{"formula": "Al2AuAg", "sg": "Pm, No. 6", "case": "superlattice with 3/3 periodicity", "xc": "HSE06", "theoretical band gap [eV]": 0.0}
{"formula": "Ag2SiO5", "sg": "P21, No. 4", "xc": "r2SCAN", "theoretical band gap [eV]": 1.1}
{"formula": "KInTe2", "sg": "I4/mcm", "xc": "HSE06", "theoretical band gap [eV]": 1.7}
{"formula": "Ga2TeS2", "sg": "Cc", "xc": "r2SCAN+rVV10", "theoretical band gap [eV]": 0.9}